{"formula": "Ga5BN6", "sg": "P3m1, trigonal", "xc": "AM05", "hole mass (harmonic mean over directions) [m_e]": 0.513}
{"formula": "Mo2RuTe4", "sg": "P-1, triclinic", "xc": "DFT-r2SCAN", "remark": "doubtful: the gap is so narrow that the bands may be inverted", "hole mass (harmonic mean over directions) [m_e]": 0.319}
{"formula": "YOI", "sg": "R-3m, rhombohedral", "case": "biaxial ε_∥ = +1.2%, (0001) plane", "xc": "DFT (LDA)", "hole mass (harmonic mean over directions) [m_e]": 0.744}
{"formula": "SrMgO4", "sg": "C2", "case": "+1% biaxial strain in the (100) plane", "xc": "DFT-r2SCAN", "hole mass (harmonic mean over directions) [m_e]": 1.813, "median energy of the optical transitions [eV]": 10.09, "energy relative to the unstrained cell [meV/atom]": 1.224, "mean in-plane stress, positive in tension [GPa]": 1.923}
{"formula": "C6H8B2O4", "sg": "P-1, triclinic", "case": "biaxial ε_∥ = -1.2%, (010) plane", "xc": "r2SCAN+D3(BJ)", "remark": "doubtful", "hole mass (harmonic mean over directions) [m_e]": 1.519}
{"formula": "Cu2ZnGeTeS3", "sg": "Cm, monoclinic", "xc": "DFT-r2SCAN", "hole mass (harmonic mean over directions) [m_e]": 0.296, "highest zone-centre vibration of the computed cell [cm⁻¹]": 350.4, "energy of mixing from Cu2ZnGeTe4 and Cu2ZnGeS4 in the I-42m structure [meV/atom]": 37.74}
{"formula": "ordered Mg0.4Zn0.2Cd0.4S", "sg": "Imm2, orthorhombic", "xc": "DFT-PBEsol", "hole mass (harmonic mean over directions) [m_e]": 0.630, "shear modulus (Hill average) [GPa]": 20.15, "Young's modulus (Hill average) [GPa]": 54.58, "highest zone-centre vibration of the computed cell [cm⁻¹]": 357.1, "energy of mixing from Mg2Zn3S5 and Mg2Cd3S5 in the Imm2 structure [meV/atom]": 1.881, "Poisson's ratio (Hill average)": 0.354}
{"formula": "SiZr2TiO8", "sg": "Cmm2", "xc": "DFT-r2SCAN", "hole mass (harmonic mean over directions) [m_e]": 2.340}
{"formula": "Na2GaF5", "sg": "P4/mmm, tetragonal", "xc": "DFT-HSE06", "remark": "doubtful", "hole mass (harmonic mean over directions) [m_e]": 3.229}
{"formula": "Sc2ZnSnO6", "sg": "R3, rhombohedral", "xc": "DFT (LDA)", "hole mass (harmonic mean over directions) [m_e]": 1.750}
{"formula": "ordered RbLiTe0.5Se0.5", "sg": "Imma, orthorhombic", "xc": "mBEEF", "remark": "doubtful", "hole mass (harmonic mean over directions) [m_e]": 0.997}
{"formula": "KLi2AsBr6", "sg": "R-3, rhombohedral", "xc": "GAM", "hole mass (harmonic mean over directions) [m_e]": 2.385}